[r²SCAN] ZrV2Ru3 (P4/mmm): CIELAB lightness L* = 84, color coordinate a* = 0.00, colour coordinate b* = -2, CIELAB chroma = 2
[r²SCAN+rVV10] Cs2Pt3Se4 (Fmmm), at 300 K: κph = 2.0 W/m·K, kL (no isotope scattering) = 2.0 W/m·K, phonon thermal conductivity κph in grains of size 100 nm = 1.6 W/m·K, lattice contribution to the thermal diffusivity = 1.4 mm²/s, ρc_v = 1.40 MJ/(m³ K), heat-capacity-weighted relative anharmonic linewidth (% of phonon frequency) = 1.1
[PBEsol] intermetallic TiCoCu (I4mm): formation enthalpy = -0.2 eV/atom
[r²SCAN+D4] Ba2ZnWO6 (Fm-3m): formation enthalpy = -2.7 eV/atom
[optPBE-vdW] AgCu2I4 (P-42m), -1.2% biaxial strain in the (001) plane: calculated bandgap energy = 0.0 eV
[r²SCAN+rVV10] P-31m InSiTe3(0001) on Imma MgB7(001): work per unit area to separate the interface into two free surfaces = 1.02 J/m², shortest film–substrate distance = 1.95 Å, interface dipole Δ = 0.320 eV
[r²SCAN+rVV10] Pm-3m Fe4N(111) on Pm-3m PdCu3(111), fit 2: work per unit area to separate the interface into two free surfaces = 4.20 J/m², shortest film–substrate distance = 2.53 Å, Φ(film) − Φ(substrate) = -0.00116 eV
[r²SCAN+U+rVV10] CsCd2MnBr8 (cesium cadmium manganese bromide) (P-1): electric field gradient Vzz at Mn = -0.74 ×10²¹ V/m², Mn quadrupolar asymmetry parameter ηQ = 0.16, abs(CQ) for Mn = 5.89 MHz, highest NQR transition frequency for Mn = 1.76 MHz
[r²SCAN] amorphous Si46Se54 (remark: a learned potential made the glass): ε(0) = 7.503
[r²SCAN+rVV10] BaLuAgSe2S (Cmcm): electric field gradient Vzz at Ag = -1.04 ×10²¹ V/m², Ag quadrupolar asymmetry parameter ηQ = 0.20, electric field gradient Vzz at Ba = 1.75 ×10²¹ V/m², Ba quadrupolar asymmetry parameter ηQ = 0.73, abs(CQ) for Ba = 9.97 MHz, highest NQR transition frequency for Ba = 5.41 MHz
[r²SCAN+rVV10 with HSE06 band edges] AgCd2InS4 (silver cadmium indium sulfide) (I-42m), yttrium substitutional on cadmium: ε(+/0) − Ev = 1.74 eV, Ec − ε(+/0) = 0.02 eV
[r²SCAN] Zr3Rh2PdIn2Al (Amm2): unscreened Drude plasma frequency ħω_p = 2.84 eV, smallest eigenvalue of the unscreened plasma frequency tensor = 1.50 eV, lowest volume plasmon energy Ep = 14.25 eV, absorptance averaged over the solar spectrum in the opaque limit = 44 %, daylight transmission at 10 nm thickness = 18 %, spectral extent of optical hyperbolicity = 0.34 eV
[r²SCAN] InSiS3 (P-31m): r2SCAN electron-phonon coupling constant λ at a doping of 0.05 holes per atom = 0.435, ω_log (r2SCAN, 0.05 holes/atom) = 19.1 meV, anisotropic Tc at a doping of 0.05 holes per atom (r2SCAN) = 1.3 K, r2SCAN-calculated critical temperature for superconductivity at a hole doping level of 0.05 per atom = 1.2 K
[r²SCAN] GdYN2 (gadolinium yttrium nitride) (R-3m): first-neighbor distance r(Y–N) = 2.46 Å, first-neighbor distance r(Gd–N) = 2.48 Å
[SCAN+rVV10] CdMg2ZnS4 (cadmium magnesium zinc sulfide) (P3m1), P3m1-ordered, unlike-pair fraction 30%: calculated bandgap energy = 2.3 eV
[r²SCAN] Pt5InGa (P4/mmm): CIELAB lightness L* = 81, color coordinate a* = -1, colour coordinate b* = -2, CIELAB chroma = 2